First-principles data

Calculations on Sc2CoAl4Si2 (scandium cobalt aluminum silicide) in I4/mmm with r²SCAN yield an average interband contribution to Im(ε) in the 800–2500 nm range of 24.
Calculations on La2RuRh3P4 (lanthanum ruthenium rhodium phosphide) in P-4m2 with r²SCAN yield an average interband contribution to Im(ε) in the 800–2500 nm range of 25.
With r²SCAN, we obtain for U2Co3Si (uranium cobalt silicide) in P63/mmc an average interband contribution to Im(ε) in the 800–2500 nm range of 46.
With r2SCAN+rVV10, we obtain for BaMnZnP (barium manganese zinc phosphide) in P4/nmm an average interband contribution to Im(ε) in the 800–2500 nm range of 23.
With r²SCAN, we obtain for CoZnGa4 in Ibam an average interband contribution to Im(ε) in the 800–2500 nm range of 42.
Calculations on C2 O1 S3 Y6 in C2/m with r²SCAN yield an average interband contribution to Im(ε) in the 800–2500 nm range of 1.9.
With r²SCAN, we obtain for Au2 C1 N1 Nb4 in P-3m1 an average interband contribution to Im(ε) in the 800–2500 nm range of 28.
Calculations on intermetallic Pd8Ga2Sn in Immm with r²SCAN yield an average interband contribution to Im(ε) in the 800–2500 nm range of 33.
With r²SCAN, we obtain for Y2HfCu4Ge4 (yttrium hafnium copper germanide) in Immm an average interband contribution to Im(ε) in the 800–2500 nm range of 26.
With r²SCAN, we obtain for intermetallic NiPt5Ag2 in I4/mmm an average interband contribution to Im(ε) in the 800–2500 nm range of 65.
With r²SCAN, we obtain for Ge1 Si1 Sr2 in P21/m an average interband contribution to Im(ε) in the 800–2500 nm range of 8.5.
With r²SCAN, we obtain for Pd8Ga2Se (palladium gallium selenide) in C2/m an average interband contribution to Im(ε) in the 800–2500 nm range of 35.
Calculations on Hf2Ru5GaSi2 in P4/mbm with r²SCAN yield an average interband contribution to Im(ε) in the 800–2500 nm range of 13.
Calculations on Mg2TiIr2 in Cmmm with r²SCAN yield an average interband contribution to Im(ε) in the 800–2500 nm range of 21.
With r²SCAN, we obtain for intermetallic W2PdPt3 in Pmm2 an average interband contribution to Im(ε) in the 800–2500 nm range of 30.
Calculations on intermetallic V2Zn in Fmmm with r²SCAN yield an average interband contribution to Im(ε) in the 800–2500 nm range of 40.
Calculations on Zr2CuAu3Al2 in P3m1 with r²SCAN yield an average interband contribution to Im(ε) in the 800–2500 nm range of 22.
Calculations on intermetallic Zr3Co2CuAl3 in P-62m with r²SCAN yield an average interband contribution to Im(ε) in the 800–2500 nm range of 35.
Calculations on ScPd5Ge (scandium palladium germanide) in P4/mmm with r²SCAN yield an average interband contribution to Im(ε) in the 800–2500 nm range of 18.
Calculations on intermetallic Pd5CuAu6 in Cmmm with r²SCAN yield an average interband contribution to Im(ε) in the 800–2500 nm range of 34.
Calculations on Zr5InSn3 in P63/mcm with r²SCAN yield an average interband contribution to Im(ε) in the 800–2500 nm range of 27.
Calculations on intermetallic NiIr3 in R-3m with r²SCAN yield an average interband contribution to Im(ε) in the 800–2500 nm range of 80.
With r²SCAN, we obtain for Fe6ZnInN2 (iron zinc indium nitride) in R-3m an average interband contribution to Im(ε) in the 800–2500 nm range of 29.
Calculations on Al2 Cu2 Mg1 Pd2 Zr1 in P-4m2 with r²SCAN yield an average interband contribution to Im(ε) in the 800–2500 nm range of 35.
Calculations on ScGeTe3 in P21/m with r2SCAN+rVV10 yield an average interband contribution to Im(ε) in the 800–2500 nm range of 13.
With r²SCAN, we obtain for intermetallic TaNiPd in Cmcm an average interband contribution to Im(ε) in the 800–2500 nm range of 36.
Calculations on Ac2C2I in C2/c with r2SCAN+rVV10 yield an average interband contribution to Im(ε) in the 800–2500 nm range of 7.2.
With r²SCAN, we obtain for intermetallic MoNi2Pt6 in C2/m an average interband contribution to Im(ε) in the 800–2500 nm range of 94.
Calculations on intermetallic NbVCrRu in P4mm with r²SCAN yield an average interband contribution to Im(ε) in the 800–2500 nm range of 52.
Calculations on intermetallic ZrPtAl2 in Pnma with r²SCAN yield an average interband contribution to Im(ε) in the 800–2500 nm range of 29.
Calculations on Pd7CuAs2 (palladium copper arsenide) in I4/mmm with r²SCAN yield an average interband contribution to Im(ε) in the 800–2500 nm range of 34.
Calculations on intermetallic Zr3CoGa5 in P-62m with r²SCAN yield an average interband contribution to Im(ε) in the 800–2500 nm range of 20.